According to r²SCAN, Y2InSn (P21/m, no. 11) has a volume of 27.9 Å³ per atom. According to HSE, ErVO4 (I41/amd) has an electronic permittivity of 3.81, a refractive index of 1.95, a birefringence of 0.176, a reflectance below the gap of 0.104 and an electronic polarisability of 8.98 Å³ per formula unit. According to r²SCAN, Sc4C2SbTe (P-6m2, no. 187) has a band centre from the Fermi level (filled shells, Sb 5p) of -3.01 eV, an electrons per atom (filled shells, Te 5s) of 1.7, a band centre from the Fermi level (filled shells, Te 5s) of -11.93 eV, an electrons per atom (filled shells, Te 5p) of 4.6 and a band centre from the Fermi level (filled shells, Te 5p) of -3.57 eV. According to DD-RSH-CAM, Ge_Sn in SnGe3O8 (Immm, no. 71) has an emission width at 300 K (electron capture at charge +1) of 0.78 eV. At the r²SCAN level, Y4AgSe3 (Cmmm, no. 65) shows an interband ε2 (3 eV) of 5.0 and an interband ε2 (5 eV) of 6.4. According to PET-OMat-S (machine-learned potential), Fe8Co3Pt2Ni3 (Amm2, no. 38) (under biaxial strain of +1.6% in the (100) plane) has an energy relative to the unstrained cell of 5.646 meV/atom and a mean in-plane stress, positive in tension of 4.628 GPa. At the r²SCAN level, Ba4ScPu3O12 (Im-3m) shows a sizes of spin moments (with spin-orbit coupling, Pu) of 3.10 μB and a net spin moment (with spin-orbit coupling) of 10.52 μB per formula unit. At the MACE-MPA-0 (machine-learned potential) level, Cu2GaZn3 (P-4m2, no. 115) shows a bulk modulus of 71 GPa. At the r2SCAN + spin-orbit coupling level, conduction electrons in rock-salt YN (Fm-3m, no. 225) (remark: The undoped crystal's own electrons and holes change the coefficient by 10 μV/K or more up to 10¹⁸ per cm³ at 600 K and up to 10¹⁹ at 900 K, and the second set's often at heavier doping and lower temperature too. Those values hang on the gap, and on giving electrons and holes the same relaxation time. r2SCAN usually makes a gap too narrow. HSE06 gives these bands a gap of 1.07 eV) shows a highest power factor over relaxation time (300 K) of 9.3 ×10¹⁰ W/(m K² s), a highest power factor over relaxation time (600 K) of 25 ×10¹⁰ W/(m K² s) and a highest power factor over relaxation time (900 K) of 45 ×10¹⁰ W/(m K² s). At the rev-vdW-DF2 level, GaBN2 (Amm2) shows a volume of 11.3 Å³ per atom. According to r2SCAN+rVV10, SrPdZrTe3 (P21/m, no. 11) has a states at the Fermi level per eV per atom of its element (Sr 4d) of 0.045, a states at the Fermi level per eV per atom of its element (Pd 4d) of 0.14, a states at the Fermi level per eV per atom of its element (Zr 4d) of 0.19, a states at the Fermi level per eV per atom of its element (Te 5s) of 0.001 and a states at the Fermi level per eV per atom of its element (Te 5p) of 0.071. At the r2SCAN+U level, Cs2VO(P2O7) (Pnma) shows an electron mass (along c) of 14 m_e, an electron mass (along b) of 15 m_e and an electron mass (along a) of 48 m_e. At the r²SCAN level, Al3Ga (Pm-3m) shows a bulk modulus of 82 GPa. At the r²SCAN level, Na_Al in chalcopyrite AgAlS2 (6.25% Na doping) shows a lattice constant a of 5.733 Å, a lattice constant c of 10.45 Å, a mean distance from the doped site to its 4 nearest neighbours of 2.591 Å and a change in volume per atom of 1.073 %. At the SevenNet-l3i5 (machine-learned potential) level, CdIn2SiO6 (R-3, no. 148) shows a bulk modulus of 143 GPa. According to r2SCAN+rVV10, BaAgAuSb2 (P4/nmm) has a unscreened plasma energy of free electrons of 4.06 eV, a least unscreened plasma energy over polarisations of 2.70 eV, a lowest plasmon of 11.27 eV, a sunlight absorbed by an opaque piece of 51 %, a daylight through a 10 nm film of 30 % and a width of hyperbolic range of 0.00 eV. At the r2SCAN+U level, Tl2PbNi2O6 (C2/m) shows a quadrupole coupling size (Ni) of 10.1 MHz and a highest NQR line (Ni) of 5.09 MHz. At the HSE level, CrSb3(PO4)6 (R3, no. 146) shows a calculated band gap of 4.10 eV. At the r²SCAN level, YZrGa (I4/mmm, no. 139) shows a resistivity times mean free path of 19.0 ×10⁻¹⁶ Ω m², a lowest plasma frequency of 2.36 eV, a highest plasma frequency of 3.37 eV, a resistivity times mean free path along best axis of 15.9 ×10⁻¹⁶ Ω m² and a resistivity times mean free path along worst axis of 30.7 ×10⁻¹⁶ Ω m². At the r²SCAN level, AgPb2IrO6 (R3) shows a nearest neighbours (Ir–O) of 1.94 Å, a nearest neighbours (Ag–O) of 2.27 Å and a nearest neighbours (Pb–O) of 2.29 Å. At the r2SCAN with HSE06 band edges level, La_Sr in Sr2ScSbO6 (P21/c, no. 14) (in the growth limit that most favours this defect) shows a formation energy with Fermi level in mid gap of -0.27 eV. According to r2SCAN+rVV10 with HSE06 band edges, Cr(110) on CaWO4(112) has an electron barrier of 0.78 eV. According to r²SCAN, brezinaite (Cr3S4) (C2/m) has a states at the Fermi level per eV per atom of its element (Cr 3d) of 0.32 and a states at the Fermi level per eV per atom of its element (S 3p) of 0.057. According to r²SCAN, Sc2MgMo (Pmmm, no. 47) has a colour CIELAB (L*) of 77, a colour CIELAB (a*) of -4, a colour CIELAB (b*) of 0.00 and a colour CIELAB (C*) of 4. According to r2SCAN+rVV10, Ca5ZnO6 (C2, no. 5) has a bulk modulus of 119 GPa. At the r²SCAN level, PtSiSb (Pbca, no. 61) (300 K) shows a frequency below which heat is carried in 100 nm grains (50%) of 73 cm-1 and a frequency below which heat is carried in 100 nm grains (90%) of 122 cm-1. At the r²SCAN level, KSr(BH4)3 (Pna21) shows a mean electron mass of 1.90 electron masses. At the r2SCAN+rVV10 with HSE06 band edges level, a HfSe2/HfSSe van der Waals heterostructure (remark: this method failed a lab check: barrier for holes) shows a hole barrier from the lower sheet into the upper of -0.326 eV. At the DD-RSH-CAM level, interstitial Nd in NdOCl (P4/nmm) (remark: 4f levels left out) shows a transition level above valence band (+3/+2) of 4.35 eV, a transition level below conduction band (+3/+2) of 2.89 eV, a transition level above valence band (+2/+1) of 4.46 eV, a transition level below conduction band (+2/+1) of 2.78 eV, a transition level above valence band (+1/0) of 5.56 eV and a transition level below conduction band (+1/0) of 1.68 eV. At the r²SCAN level, C15b YMgNi4 shows a reflectance (450 nm) of 48 %, a reflectance (550 nm) of 59 %, a reflectance (633 nm) of 67 % and a reflectance (650 nm) of 68 %. At the vdW-DF2 level, Sc3Zr3MnSb2 (P-62m, no. 189) (at 2 GPa) (remark: doubtful: the result may owe much to the strain of another method's geometry) shows a largest spin moment on one atom of 0.000 μB. At the r2SCAN+rVV10 with HSE06 band edges level, HfSe3 on WSi2N4 shows an electron barrier from the lower sheet into the upper of -1.71 eV.